| Formula | Symmetry | Functional | Computed band gap [eV] |
|---|---|---|---|
| Cs4AgCa3F12 | Im-3m | HSE | 2.39 |
| silver tungsten sulfide (Ag2WS4) | No. 121 | HSE | 2.11 |
| cesium rubidium sodium chloride (Cs3Rb4NaCl8) | No. 166 | HSE | 6.06 |
| Sc11Nb3O24 | P1 | r²SCAN | 3.73 |